With MACE-MPA-0 (machine-learned potential), we obtain for ZrSn3Se8 [R-3m] (remark: doubtful: it includes the strain energy of another functional's geometry) an enthalpy of mixing ΔH_mix from the R-3m end members SnSe2 and ZrSe2 of 33.61 meV per atom.